Calculated properties

tetragonal Ge<sub>2</sub>ZrTiO<sub>6</sub> (#99); DFT-r2SCAN; cell volume V: 131.3 Å³; number of formula units Z: 1
monoclinic ZnCdSn<sub>2</sub>P<sub>2</sub>As<sub>2</sub> (#5); DFT-PBEsol; unit cell volume: 399.6 Å³; number of formula units Z: 2; volume per atom: 24.97 Å³
cubic Ti<sub>3</sub>InN<sub>4</sub> (#221); DFT (LDA); unit cell volume (8 atoms): 79.52 Å³
tetragonal LaPd<sub>4</sub>Sb<sub>2</sub> (#136); DFT-r2SCAN; cell volume: 279.7 Å³; number of atoms in the cell: 14; volume per atom: 19.98 Å³
monoclinic CoTiAs<sub>2</sub>O<sub>6</sub> (#14); r2SCAN+U; unit cell volume: 221.8 Å³; number of atoms in the cell: 20
trigonal AgCuIn (#156); DFT-PBEsol; conventional cell volume: 51.05 Å³; number of formula units Z: 1; volume per atom: 17.02 Å³
rhombohedral ScGaO<sub>3</sub> (#148); DFT-PBE; conventional cell volume (hexagonal axes): 328.8 Å³; number of atoms in the cell: 30; volume per atom: 10.96 Å³
triclinic AuPaI<sub>6</sub> (#2); r2SCAN+rVV10; unit cell volume: 327.0 Å³; number of formula units Z: 1
B2 PtAl (Pm-3m); DFT-r2SCAN; unit cell volume: 28.81 Å³; number of formula units Z: 1
triclinic C<sub>12</sub>H<sub>4</sub>F<sub>4</sub>Cl<sub>2</sub>O<sub>2</sub> (#2); rVV10; unit-cell volume (24 atoms): 295.7 Å³; volume per atom: 12.32 Å³
monoclinic VW<sub>3</sub>N<sub>5</sub> (#8); DFT-PBEsol; volume of the unit cell (18 atoms): 183.4 Å³; volume per atom: 10.19 Å³
monoclinic In<sub>4</sub>BNP<sub>4</sub> (#8); DFT-PBEsol; unit cell volume (20 atoms): 399.4 Å³